DFT results

rutile TiO2 (P42/mnm), O vacancy by r2SCAN with HSE06 band edges (remark: further charges may be stable) -> emission FWHM at room temperature for hole capture in charge state +1 0.56 eV
Si2ON2 (Cmc21), Co on Si's site by HSE06 -> emission FWHM at room temperature for hole capture in charge state -2 0.70 eV
monoclinic Ba₂BiTaO₆, Pb incorporated on the Bi sublattice by r2SCAN with HSE06 band edges (remark: The perfect crystal gains by a distortion that a defect or a carrier set off in another calculation, so it is probably unstable at 0 K, and these numbers are for the undistorted form) -> photoluminescence linewidth at room temperature for recombination of a conduction-band electron with the defect in charge state 0 0.67 eV
Ba₃Hf₂O₇ (I4/mmm, No. 139), vacant Hf site by r2SCAN with HSE06 band edges -> photoluminescence linewidth at room temperature for recombination of a conduction-band electron with the defect in charge state -3 0.53 eV
wurtzite AlN, Pd incorporated on the Al sublattice by DD-RSH-CAM -> photoluminescence linewidth at room temperature for recombination of a conduction-band electron with the defect in charge state 0 0.57 eV
Li₂In₂SiSe₆ (Cc, No. 9), Al incorporated on the Si sublattice by r2SCAN+rVV10 with HSE06 band edges -> photoluminescence linewidth at room temperature for recombination of a conduction-band electron with the defect in charge state 0 0.48 eV
cristobalite-like GeSe₂ (I4̄2d, No. 122), Br incorporated on the Se sublattice by r2SCAN+rVV10 with HSE06 band edges (remark: further charges may be stable) -> emission FWHM at room temperature for hole capture in charge state -1 0.42 eV
RbNaS (P4/nmm, No. 129), vacant Na site by r2SCAN+rVV10 with HSE06 band edges (remark: further charges may be stable) -> photoluminescence linewidth at room temperature for recombination of a conduction-band electron with the defect in charge state 0 0.40 eV